compound; symmetry; method; result
NbLaO4; P3121, no. 152; r²SCAN; unit cell volume (Z = 3) 347.9 Å³
Ga2CaO4; Pna21, no. 33; r²SCAN+rVV10; "unit cell volume 718.5 Å³; number of atoms in the cell 56"
cubic SrTiO3; Pm-3m; GGA-PBEsol; "conventional cell volume (Z = 1) 59.13 Å³; volume per atom 11.83 Å³"
ZrTiSi2O8; I-4m2; rigid-ion Morse (force field); unit-cell volume (24 atoms) 254.2 Å³
CdMgCl2; C2/m, no. 12; PET-OMat-S (machine-learned potential); "volume of the conventional unit cell 253.5 Å³; number of atoms in the cell 8"
Ga5InP3As3; P3m1, no. 156; r²SCAN; "cell volume 268.4 Å³; number of formula units Z 1"
ZnPb3S4; Pmm2, no. 25; r²SCAN; "cell volume V (Z = 1) 204.2 Å³; volume per atom 25.53 Å³"
Sn3PtS8; P-3m1, no. 164; HSE06+D3; "conventional cell volume (Z = 1) 247.3 Å³; volume per atom 20.61 Å³"
MgAg2La; Fm-3m; GGA-PBEsol; "unit cell volume 363.3 Å³; number of atoms in the cell 16"
AlCuCoTi; P4mm, no. 99; r²SCAN; "volume of the conventional unit cell 51.10 Å³; number of atoms in the cell 4; volume per atom 12.77 Å³"
MgCaO2; P4/nmm, no. 129; SCAN; "volume of the conventional unit cell 100.4 Å³; number of atoms in the cell 8"
Co3Ga2Ge; Pmma; r²SCAN; "conventional cell volume 141.2 Å³; number of atoms in the cell 12"
NbTaZrN3; Imm2, no. 44; r²SCAN; cell volume V (12 atoms) 134.3 Å³
Mo2WTaSi8; Cmm2, no. 35; GGA-PBEsol; "volume of the conventional unit cell 326.8 Å³; number of atoms in the cell 24; volume per atom 13.62 Å³"
VTi2Li2N5; P-1, no. 2; r²SCAN; "unit-cell volume 429.2 Å³; number of formula units Z 4; volume per atom 10.73 Å³"
SnRh2Mg; Fm-3m, no. 225; r²SCAN; "unit cell volume 248.2 Å³; number of atoms in the cell 16; volume per atom 15.51 Å³"